Simulation summary

Calculations on cubic SnN2(100) in Pa-3, #205 with r2SCAN meta-GGA yield a surface formation energy of 1.6 J/m^2. Calculations on tetragonal Ca2Cu3ZnP4 in P-4m2, #115 with r2SCAN meta-GGA yield a copper 3d occupation number per atom of 9.7, an occupied Cu 3d band center relative to the Fermi level of -3.72 eV, a zinc 3d occupation number per atom of 10, an occupied Zn 3d band center relative to the Fermi level of -8.17 eV, a phosphorus 3p occupation number per atom of 4.3 and an occupied P 3p band center relative to the Fermi level of -4.03 eV. With r2SCAN meta-GGA, we obtain for tetragonal Gd2SnH2 in I4/mmm, #139 a resistivity–mean free path product along the worst axis of 135 ×10⁻¹⁶ Ω m². With r2SCAN with HSE06 band edges, we obtain for an Ag-site vacancy (V_Ag) in tetragonal AgCd2AlS4 in I-42m, #121 (defect formation energy minimized over growth conditions) (remark: further charges may be stable) an energy of defect formation with the Fermi level at the gap centre of 0.41 eV. Calculations on the Mössbauer hyperfine parameters of 119Sn in orthorhombic CuAu4Sn in Pmmm, #47 with r2SCAN meta-GGA yield a δ_IS (Sn, rel. to CaSnO3 or SnO2) of 2.81 mm/s, a quadrupole splitting (QS) at the Sn site of 0.25 mm/s, a principal component of the electric field gradient at the tin site of -2.95 ×10²¹ V/m² and a quadrupole asymmetry parameter for tin of 0.14. Calculations on B1 barium selenide with r2SCAN+rVV10 yield an average volume of barium atoms by Bader partitioning of 28.5 Å3 and an average volume of selenium atoms by Bader partitioning of 43.6 Å3. With r2SCAN meta-GGA, we obtain for hexagonal Sc3IrZn3Ge2 in P-62m, #189 a germanium 4s occupation number per atom of 1.5, an occupied Ge 4s band center relative to the Fermi level of -8.96 eV, a germanium 4p occupation number per atom of 3.7 and an occupied Ge 4p band center relative to the Fermi level of -2.77 eV. With r2SCAN meta-GGA, we obtain for monoclinic Li2Cu2PoO6 in C2/m, #12 an effective mass of electrons of 0.90 mₑ. With r2SCAN + spin-orbit coupling, we obtain for NbGa3 in I4/mmm (remark: The undoped crystal's own electrons and holes change the coefficient by 10 μV/K or more up to 10²¹ per cm³ at 300 K, up to 10²¹ at 600 K and up to 10²¹ at 900 K, and the second set's often at heavier doping and lower temperature too. Those values, of which some even have their sign reversed, hang on the overlap, and on giving electrons and holes the same relaxation time. HSE06 gives these bands no gap) an intrinsic Seebeck coefficient along the a axis at 300 K of 5 μV K⁻¹, an intrinsic Seebeck coefficient along the a axis at 600 K of 16 μV K⁻¹, an intrinsic Seebeck coefficient along the a axis at 900 K of 22 μV K⁻¹, a Seebeck coefficient along c at zero doping and T = 300 K of -21 μV K⁻¹, a Seebeck coefficient along c at zero doping and T = 600 K of -21 μV K⁻¹ and a Seebeck coefficient along c at zero doping and T = 900 K of -19 μV K⁻¹. Calculations on electrons in Be2TeS in I-42d with HSE06 + spin-orbit coupling yield a 300 K Seebeck coefficient when doped to 1e+18 carriers per cubic centimeter of -443 μV K⁻¹, a 300 K Seebeck coefficient when doped to 1e+19 carriers per cubic centimeter of -256 μV K⁻¹, a 300 K Seebeck coefficient when doped to 1e+20 carriers per cubic centimeter of -103 μV K⁻¹ and a 300 K Seebeck coefficient when doped to 1e+21 carriers per cubic centimeter of -25 μV K⁻¹. With r2SCAN+U, we obtain for orthorhombic Cs2CeCl5 in Pnma, #62 a nearest-neighbour Ce–Cl distance of 2.77 Å and a nearest-neighbour Cs–Cl distance of 3.43 Å. With r2SCAN+U, we obtain for CaFeO2Cl in C2/m a principal component of the electric field gradient at the calcium site of 2.64 ×10²¹ V/m², a quadrupole asymmetry parameter for calcium of 0.34, an unsigned quadrupole coupling constant (QCC) of Ca of 2.61 MHz, a highest zero-field quadrupole resonance frequency of the Ca nuclei of 0.553 MHz, a principal component of the electric field gradient at the iron site of 4.94 ×10²¹ V/m² and a quadrupole asymmetry parameter for iron of 0.81. With r2SCAN shifted to the HSE06 gap, we obtain for monoclinic Li3Pb2NpS6 in C2/m, #12 a refractive index n (λ → ∞) of 2.76, a high-frequency dielectric constant ε_∞ of 7.62, a n(589 nm) of 3.16, an optical birefringence (λ → ∞) of 0.242, a 589 nm birefringence of 0.340 and a lowest photon energy with direct absorption coefficient α_dir ≥ 1 μm⁻¹ of 1.32 eV. With r2SCAN meta-GGA, we obtain for RhAg2Ga8 in C2/m a Rh 4d partial density of states at the Fermi level per eV per Rh atom of 0.30, an Ag 4d partial density of states at the Fermi level per eV per Ag atom of 0.060, a Ga 4s partial density of states at the Fermi level per eV per Ga atom of 0.067 and a Ga 4p partial density of states at the Fermi level per eV per Ga atom of 0.22. Calculations on monoclinic BiAl(PO4)2 in C2/m, #12 with r2SCAN meta-GGA yield an E(VB) − E(VB−1) of 0.01 eV. Calculations on rhombohedral Sr4CaH10 in R-3m, #166 with r2SCAN meta-GGA yield a principal component of the electric field gradient at the calcium site of -0.73 ×10²¹ V/m², a quadrupole asymmetry parameter for calcium of 0.00, an unsigned quadrupole coupling constant (QCC) of Ca of 0.724 MHz and a highest zero-field quadrupole resonance frequency of the Ca nuclei of 0.155 MHz.